First-principles data

formula; symmetry; method; remark; result
Rb3ScAs2; Ibam; r²SCAN+rVV10; -; bulk modulus 19 GPa
a-ZrTiYOx (Zr:Ti:Y = 57:22:21); -; r²SCAN+rVV10; a learned potential made the glass; "mass density 5.125 g cm⁻³; modulus of elasticity in tension 129.156 GPa; average cation coordination 6.357; mean bond length 2.136 angstrom; formation energy -3.638 eV per atom"
Y2CrVO8; F222; GW (G₀W₀@HSE06); -; calculated energy gap 2.62 eV
cubic HfPdSn (110)/hexagonal LiO (10-12) heterojunction; -; r²SCAN+rVV10 with HSE06 band edges; -; "valence band step from the substrate to the film 2.88 eV; conduction band step from the substrate to the film -0.90 eV"
Ge2PdRh; Pmn2_1; r2SCAN; -; "bare Drude plasma energy 3.74 eV; minimum unscreened plasma energy over polarizations 2.98 eV; lowest plasmon frequency 18.72 eV; solar absorptance at zero transmittance 48 %; visible light transmission (VLT) through a 10 nm film 20 %; spectral width of the indefinite-permittivity range 0.00 eV"
LaPPtRh; P4/nmm; r2SCAN; -; "real part of the relative permittivity at 633 nm 7.0; imaginary part of the dielectric function at 633 nm 12"
Bi2La5Sb2; Cmce; r²SCAN+rVV10; -; "saturation magnetic polarisation Js 0.076 T; degree of spin polarisation at the Fermi energy 2 %"
F6InMn; P-1; r²SCAN+U; -; formation energy per atom -2.78 eV per atom